Crystal & Symmetry & Case & Theory & Result \\
\hline
RuCoYP$_{2}$ & I$\bar{4}$m2 & - & r2SCAN meta-GGA & 4d-projected local density of states at the Fermi level per eV per yttrium atom 0.46; 3d-projected local density of states at the Fermi level per eV per cobalt atom 0.60; 4d-projected local density of states at the Fermi level per eV per ruthenium atom 0.53; 3p-projected local density of states at the Fermi level per eV per phosphorus atom 0.15 \\
PuRbSbO$_{6}$ & Imma & - & r2SCAN meta-GGA & n(Sb 5s) per atom summed over filled states 0.7; occupied Sb 5s band centre relative to the VBM -8.63 eV; n(Sb 5p) per atom summed over filled states 1.0; occupied Sb 5p band centre relative to the VBM -5.29 eV; n(O 2p) per atom summed over filled states 4.7; occupied O 2p band centre relative to the VBM -2.91 eV \\
CuYBaSe$_{3}$ & Cmcm & - & HSE06 + SOC & intrinsic carrier conc. (T = 900 K) 1.5e+15 per cm³ \\
AlZnCu$_{2}$ & Pmm2 & - & r2SCAN meta-GGA & wavelength of the reflectance dip 650 nm; R at the reflectance dip 41 % \\
Bi2SO5 & P1 & at 7.5 GPa & rMS-RPBEl & effective mass of electrons 0.56 mₑ \\
Hf$_{2}$CS & R$\bar{3}$m & keeping the Hf$_{2}$CSe lattice & r2SCAN-L & electronic density of states near the Fermi level (within about 0.2 eV) 0.322 states/eV per atom; mean carrier speed at the Fermi energy 3.791 10⁵ m/s \\
GaIn$_{4}$N$_{5}$ & Imm2 & (100)-oriented surface, t$_{film}$ = 6.9 Å & r2SCAN meta-GGA & specific surface energy 1.53 J/m² \\
SrGeO$_{3}$ & P2$_{1}$2$_{1}$2$_{1}$ & - & r2SCAN meta-GGA & hole effective mass along the a axis 2.9 mₑ; b-axis hole effective mass 5.1 mₑ; m$_{h}$* along c 9.3 mₑ \\